Computed values

TiSnS4 (space group C2/m) by PBE+D3(BJ) -> volume of the unit cell (12 atoms) 244.8 Å³
rhombohedral Ca3Co2Ni7 (space group R-3m) by r2SCAN meta-GGA -> volume of the unit cell (hexagonal axes) 519.5 Å³, number of formula units Z 3, volume per atom 14.43 Å³
TiRuO4 (space group P21/c) by DFT (PBEsol) -> volume of the unit cell 113.9 Å³, number of formula units Z 2
Pb3Ta2O8 (space group C2) by DFT (PBEsol) -> volume of the unit cell (Z = 2) 388.8 Å³